Calculated properties

1. MgBeS$_2$ (#122): r2SCAN with spin–orbit coupling valence split off energy 0.087 eV, valence spin splitting 0.00 meV, conduction spin splitting 0.00 meV
2. Li2HfS3 (C2/m): r2SCAN with spin–orbit coupling valence split off energy 0.15 eV, valence spin splitting 0.00 meV, valence spin splitting coefficient α 0.00 eV Å, conduction spin splitting 0.00 meV, conduction spin splitting coefficient α 0.00 eV Å